Calculated properties

disilicon dinitride oxide [Cmc2₁], (Hᵢ–F_{O}) defect complex
functional: HSE06 hybrid DFT
remark: the host may rearrange around F_O–H_i(0)
metastable transition level above valence band (+1/0): 0.84 eV
metastable transition level below conduction band (+1/0): 5.77 eV
metastable transition level above valence band (0/-1): 6.06 eV
metastable transition level below conduction band (0/-1): 0.55 eV

hexagonal TlNiF3 [P63/mmc], at 300 K
functional: r2SCAN+U
cubic forces at classical thermal displacements percent of harmonic: 21
four phonon percent of heat carrying phonons scattering: 16
tunnelling percent of conductivity: 28

Rb₃TiBr₆ [P2₁/c]
functional: r2SCAN+U+rVV10 shifted to the HSE06 gap
onset of direct absorption at 1 per μm: 2.79 eV
calculated onset above band gap: 0.04 eV
onset of direct absorption at 10 per μm: 4.15 eV
direct absorption at 589 nm: 0.00 per μm
efficiency of an ideal solar cell 0.5 μm thick by direct absorption: 1.5 %

Ca₂Pd₅InGe₂ [P4/mbm]
functional: r2SCAN meta-GGA
reflectance (450 nm): 47 %
reflectance (550 nm): 50 %
reflectance (633 nm): 61 %
reflectance (650 nm): 62 %